Computed values

When Cs2Np2ZrSe6 (C2/m, No. 12) is calculated with r2SCAN+rVV10, the cohesive energy is 4.80 eV/atom, the density is 5.74 g/cm³ and the formation energy with spin-orbit coupling is -1.706 eV/atom. When BiGaO3 (Cm, No. 8) is calculated with AFQMC, the cohesive energy is 4.455 eV/atom. When Li2PuI6 (P-31m, No. 162) is calculated with r2SCAN+rVV10, the cohesive energy is 2.98 eV/atom, the density is 5.27 g/cm³ and the formation energy with spin-orbit coupling is -1.236 eV/atom. When C2H7CeO8S (P-1) is calculated with r2SCAN+rVV10, the cohesive energy is 4.71 eV/atom and the density is 3.03 g/cm³. We ran r2SCAN+rVV10 on Rb2NpS2Cl2 (I4/mmm, No. 139) and found that its cohesive energy is 4.20 eV/atom and its density is 3.98 g/cm³. We ran r2SCAN+rVV10 on Ba4Sr5Au2 (P2/m, No. 10) and found that its cohesive energy is 2.62 eV/atom, its density is 3.93 g/cm³ and its formation energy with spin-orbit coupling is -0.238 eV/atom. We ran r2SCAN meta-GGA on Ba2Sr8Ca (C2/m) and found that its cohesive energy is 1.86 eV/atom and its density is 2.71 g/cm³. When K2NaUTe4 (P2/m) is calculated with r2SCAN+rVV10, the cohesive energy is 3.47 eV/atom, the density is 4.94 g/cm³ and the formation energy with spin-orbit coupling is -1.107 eV/atom. We ran r2SCAN+rVV10 on Cs2RbO (C2/m, No. 12) and found that its cohesive energy is 2.20 eV/atom and its density is 3.08 g/cm³. We ran r2SCAN meta-GGA on CrRu3Ir12 (P4/mmm, No. 123) and found that its cohesive energy is 6.83 eV/atom, its density is 19.77 g/cm³ and its formation energy with spin-orbit coupling is -0.091 eV/atom. We ran r2SCAN+rVV10 on NaBa3O2 (Cmcm, No. 63) and found that its cohesive energy is 4.09 eV/atom and its density is 3.05 g/cm³. When Tl2CeNp2S6 (C2/m, No. 12) is calculated with r2SCAN+rVV10, the cohesive energy is 5.03 eV/atom, the density is 6.32 g/cm³ and the formation energy with spin-orbit coupling is -1.562 eV/atom. We ran r2SCAN+rVV10 on Np2O2Cl5 (Cmmm, No. 65) and found that its cohesive energy is 4.87 eV/atom, its density is 4.89 g/cm³ and its formation energy with spin-orbit coupling is -2.497 eV/atom. When Ce2CdO2Se2 (P42/nmc) is calculated with r2SCAN meta-GGA, the cohesive energy is 5.39 eV/atom and the density is 6.40 g/cm³. When La6In2N (Fm-3m, No. 225) is calculated with r2SCAN meta-GGA, the cohesive energy is 4.37 eV/atom and the density is 6.54 g/cm³.